Simulation summary

Formula, Functional, Remark, Log10 of the doping limit per cm³
"GaP–InP alloy (50% InP) doped with Zn to 10^19.3 cm⁻³, grown at 1000 °C, anion share 0.6 and a hydrogen partial pressure of 10^−1 bar, with a post-growth anneal at 475 °C", VASP (PBEsol with hybrid band edges), "in holes, at the solubility limit", 19.21